| compound | space group | case | functional | remark | result |
|---|---|---|---|---|---|
| In3P2As | I-4m2, tetragonal | - | r2SCAN meta-GGA | - | lattice parameter a 4.224 angstrom; lattice parameter c 17.92 angstrom; ρ_calc 5.001 g/cm3; mean distance to the closest neighbouring atom 2.577 angstrom; mean nearest-neighbour (NN) distance of arsenic for a coordination number of 4 2.624 angstrom |
| double perovskite TaInCa2O6 | - | - | r²SCAN shifted to the HSE06 gap | - | E_onset (direct absorption, α = 1/μm) 5.96 eV; calculated absorption threshold measured from the band-gap energy 0.30 eV; E_onset (direct absorption, α = 10/μm) 6.17 eV; absorption coefficient at 589 nm from direct transitions 0.00 per μm; theoretical maximum power conversion efficiency of a 0.5 μm thick solar cell from direct absorption 0.0 % |
| Ir2ZnGe | Fm-3m, cubic | - | GW (G₀W₀@PBEsol) | - | density of states N(E) averaged over approximately E_F ± 0.2 eV 0.321 states/eV per atom |
| Cr6PdS8 | R-3, rhombohedral | - | r2SCAN meta-GGA | - | basal-plane hole effective mass 1.5 m₀; hole effective mass along [001] 0.61 m₀ |
| Pd2AgTe | Fm-3m | - | r2SCAN meta-GGA | - | second-order elastic constant C11 137 GPa; second-order elastic constant C12 117 GPa; second-order elastic constant C44 41.6 GPa |
| V2Zr2B3 | C2/m, monoclinic | (010)-plane biaxial strain: -1% | r2SCAN meta-GGA | - | density of states N(E) averaged over approximately E_F ± 0.2 eV 0.562 states/eV per atom; strain energy per atom 2.482 meV/atom; mean biaxial stress (tension positive) -2.919 GPa |
| C9H14GdN3O10 | P-1, triclinic | - | r²SCAN+rVV10 | - | N 2p orbital occupancy per atom 3.7; mean energy of the filled nitrogen 2p states measured from the valence band edge -4.80 eV; H 1s orbital occupancy per atom 0.6; mean energy of the filled hydrogen 1s states measured from the valence band edge -5.12 eV; Gd 5d orbital occupancy per atom 1.1; mean energy of the filled gadolinium 5d states measured from the valence band edge -3.35 eV |
| Bi6MgO20As4 | P-1, triclinic | - | r2SCAN meta-GGA | - | second-order elastic constant C45 11.8 GPa; second-order elastic constant C46 1.5 GPa; second-order elastic constant C56 8.2 GPa |
| BiSn2Pt3 | Cmcm, orthorhombic | - | r2SCAN meta-GGA | - | second-order elastic constant C11 172 GPa; second-order elastic constant C12 120 GPa; second-order elastic constant C13 89.2 GPa; second-order elastic constant C22 172 GPa; second-order elastic constant C23 90.7 GPa; second-order elastic constant C33 255 GPa |
| CaAl2Te4 | P4/nbm | interstitial Al | r²SCAN+rVV10 with HSE06 band edges | further charges may be stable | charge-state transition level (2+/+) referenced to the VBM 0.28 eV; charge-state transition level (2+/+) under the CBM 1.70 eV; charge-state transition level (+/0) referenced to the VBM 1.95 eV; charge-state transition level (+/0) under the CBM 0.03 eV |
| ZnMgS2 | Pna2_1, orthorhombic | - | r2SCAN meta-GGA | - | optical permittivity ε_opt 4.49; vibrational part of the static dielectric constant 2.88; index of refraction (n) 2.12; optical anisotropy Δn 0.022; optical reflectivity at photon energies below E_g 0.129; electronic polarizability volume 10.8 Å³ per formula unit |
| ZrSi2C3 | Imm2 | +1.5% uniaxial strain along [010] | r2SCAN meta-GGA | without LO-TO splitting | highest phonon wavenumber at q = 0 (without LO–TO splitting) 798 cm^-1 |
| NiPtCoRu3 | P4mm, tetragonal | - | DFT (PBEsol) | - | calculated energy band gap 0.00 eV |
| IrFeMg2Ge2 | Ibam, orthorhombic | - | r2SCAN meta-GGA | - | average Bader charge of Mg 1.60 e; average Bader charge of Fe 0.11 e; average Bader charge of Ir -1.33 e; average Bader charge of Ge -0.99 e |
| PtSeS | P2_1/m, monoclinic | evaluated at temperature T = 300 K | r²SCAN+rVV10 | - | 3rd-order/2nd-order force ratio in percent for thermal displacements with classical statistics 13; 4ph percentage of the scattering rate of heat-carrying modes 4; wave-like tunneling share of κ_L in percent 0.00 |
| Ir3Gd2Ge5 | Ibam, orthorhombic | - | r2SCAN meta-GGA | - | average Bader charge of Gd 1.66 e; average Bader charge of Ir -1.20 e; average Bader charge of Ge 0.06 e |